Calculated properties

Formula; Space group; experimental value; Method; Result
Cu3Au-type Pt3Mg; -; -; r2SCAN meta-GGA; "shear modulus μ 85 GPa; Young modulus 224 GPa"
tetragonal AuMn2Ti3; #123; -; r2SCAN meta-GGA; "shear modulus μ 45 GPa; Young modulus 115 GPa"
rhombohedral Ir3La; #166; -; r2SCAN meta-GGA; "shear modulus μ 44.8 GPa; Young modulus 125 GPa; negative ratio of transverse to axial strain 0.39; D_calc 16 g cm⁻³; B 197 GPa; universal anisotropic index 4.7"
monoclinic Zn3Rh2Ni2; #12; -; r2SCAN meta-GGA; "shear modulus μ 55.1 GPa; Young modulus 150 GPa; negative ratio of transverse to axial strain 0.36; D_calc 9.82 g cm⁻³; B 185 GPa; universal anisotropic index 3.4"
rhombohedral ScAgS2; #160; -; r2SCAN+rVV10; "shear modulus μ 19 GPa; Young modulus 53 GPa"
Nb4VTe4; P2/m; -; r2SCAN meta-GGA; "shear modulus μ 32 GPa; Young modulus 80 GPa"
cubic ZnTi3O; #221; -; DFT (PBEsol); "shear modulus μ 25 GPa; Young modulus 72 GPa"
orthorhombic Ga2Ag4Ba; #65; -; r2SCAN meta-GGA; "shear modulus μ 24.5 GPa; Young modulus 64.8 GPa; negative ratio of transverse to axial strain 0.32; D_calc 7.73 g cm⁻³; B 61.3 GPa; universal anisotropic index 1.8"
rhombohedral Fe8Nb3Ti; #160; -; r2SCAN meta-GGA; "shear modulus μ 93.8 GPa; Young modulus 236 GPa; negative ratio of transverse to axial strain 0.26; D_calc 7.90 g cm⁻³; B 164 GPa; universal anisotropic index 0.09"
beta-NaFeO2-type SnMgN2; -; -; r2SCAN meta-GGA; "shear modulus μ 66.5 GPa; Young modulus 171 GPa; negative ratio of transverse to axial strain 0.29; D_calc 5.10 g cm⁻³; B 133 GPa; universal anisotropic index 0.03"
VCrGaN; P63mc; -; r2SCAN meta-GGA; "shear modulus μ 113 GPa; Young modulus 273 GPa"
hexagonal AgIr2Mg3Y3; #189; -; r2SCAN meta-GGA; "shear modulus μ 30.7 GPa; Young modulus 82.3 GPa; negative ratio of transverse to axial strain 0.34; D_calc 7.22 g cm⁻³; B 85.7 GPa; universal anisotropic index 0.16"
tetragonal Al2Ir3Fe; #123; -; r2SCAN meta-GGA; "shear modulus μ 125 GPa; Young modulus 322 GPa; negative ratio of transverse to axial strain 0.29; D_calc 14.1 g cm⁻³; B 252 GPa; universal anisotropic index 0.25"
orthorhombic Al4Ga3Zn4; #38; -; r2SCAN meta-GGA; "shear modulus μ 17.4 GPa; Young modulus 48.5 GPa; negative ratio of transverse to axial strain 0.39; D_calc 5.29 g cm⁻³; B 75.8 GPa; universal anisotropic index 4.2"
tetragonal Ga6IrBa; #123; -; r2SCAN meta-GGA; "shear modulus μ 37.2 GPa; Young modulus 96.4 GPa; negative ratio of transverse to axial strain 0.30; D_calc 7.77 g cm⁻³; B 78.7 GPa; universal anisotropic index 0.07"
BaPtGe2; Cmcm; -; r2SCAN meta-GGA; "shear modulus μ 35.0 GPa; Young modulus 91.0 GPa; negative ratio of transverse to axial strain 0.30; D_calc 8.48 g cm⁻³; B 75.3 GPa; universal anisotropic index 0.25"
rhombohedral CuPdSr6; #148; -; r2SCAN meta-GGA; "shear modulus μ 10.0 GPa; Young modulus 25.0 GPa; negative ratio of transverse to axial strain 0.25; D_calc 3.27 g cm⁻³; B 16.8 GPa; universal anisotropic index 0.20"
Ta7Nb2; P-3m1; -; r2SCAN meta-GGA; "shear modulus μ 61.8 GPa; Young modulus 168 GPa; negative ratio of transverse to axial strain 0.36; D_calc 14.9 g cm⁻³; B 197 GPa; universal anisotropic index 0.01"
monoclinic Ga5Cu2Ti4; #10; -; r2SCAN meta-GGA; "shear modulus μ 68.4 GPa; Young modulus 173 GPa; negative ratio of transverse to axial strain 0.26; D_calc 6.70 g cm⁻³; B 121 GPa"
GeSi; P21; -; r2SCAN meta-GGA; "shear modulus μ 63.0 GPa; Young modulus 151 GPa; negative ratio of transverse to axial strain 0.20; D_calc 3.91 g cm⁻³; B 84.3 GPa; universal anisotropic index 0.26"
K3LiSi4; Pnma; -; r2SCAN meta-GGA; "shear modulus μ 8.0 GPa; Young modulus 21.3 GPa; negative ratio of transverse to axial strain 0.32; D_calc 1.72 g cm⁻³; B 19.9 GPa; universal anisotropic index 0.83"
tetragonal Pt9Ta2Sc; #123; -; r2SCAN meta-GGA; "shear modulus μ 103 GPa; Young modulus 273 GPa; negative ratio of transverse to axial strain 0.32; D_calc 19.1 g cm⁻³; B 257 GPa; universal anisotropic index 0.14"
triclinic AgPdO5P; #2; -; r2SCAN meta-GGA; "shear modulus μ 38.0 GPa; Young modulus 102 GPa; negative ratio of transverse to axial strain 0.34; D_calc 5.71 g cm⁻³; B 94.7 GPa; universal anisotropic index 1.6"
Sc3TaCo4; P4/mmm; -; r2SCAN meta-GGA; "shear modulus μ 75.3 GPa; Young modulus 188 GPa; negative ratio of transverse to axial strain 0.25; D_calc 7.50 g cm⁻³; B 124 GPa; universal anisotropic index 0.01"
orthorhombic PtRhMg4La2; #38; -; r2SCAN meta-GGA; "shear modulus μ 24.3 GPa; Young modulus 64.2 GPa; negative ratio of transverse to axial strain 0.32; D_calc 6.01 g cm⁻³; B 60.3 GPa; universal anisotropic index 2.2"
tetragonal ZnSc2La; #123; -; r2SCAN meta-GGA; "shear modulus μ 37.6 GPa; Young modulus 90.3 GPa; negative ratio of transverse to axial strain 0.20; D_calc 5.01 g cm⁻³; B 50.2 GPa; universal anisotropic index 0.34"
Ho6Co2Al; Immm; -; r2SCAN meta-GGA; "shear modulus μ 31.7 GPa; Young modulus 80.1 GPa; negative ratio of transverse to axial strain 0.26; D_calc 8.81 g cm⁻³; B 56.3 GPa; universal anisotropic index 0.04"
monoclinic B2O3; #9; "B2O3 (amorphous): shear modulus = 6.4 GPa (solid-like (unrelaxed) modulus of the glass); B2O3 (amorphous, glass): Young's modulus = 17.4 GPa (ultrasonic)"; r2SCAN meta-GGA; "shear modulus μ 164 GPa; Young modulus 381 GPa"
trigonal Sn2TiSc3N2; #156; -; r2SCAN meta-GGA; "shear modulus μ 84.5 GPa; Young modulus 207 GPa; negative ratio of transverse to axial strain 0.23; D_calc 5.74 g cm⁻³; B 126 GPa; universal anisotropic index 0.02"
tetragonal MnSr2O4; #139; -; r2SCAN+U; "shear modulus μ 85 GPa; Young modulus 212 GPa"
tetragonal MgGeP2; #115; MgGeP2 (sphalerite, F-43m): density = 2.92 g/cm³ (298 K, X-ray); r2SCAN meta-GGA; "shear modulus μ 34.0 GPa; Young modulus 88.0 GPa; negative ratio of transverse to axial strain 0.29; D_calc 3.00 g cm⁻³; B 71.2 GPa; universal anisotropic index 1.1"
orthorhombic V4Bi3YO16; #21; -; r2SCAN meta-GGA; "shear modulus μ 41.2 GPa; Young modulus 112 GPa; negative ratio of transverse to axial strain 0.35; D_calc 5.78 g cm⁻³; B 124 GPa; universal anisotropic index 3.5"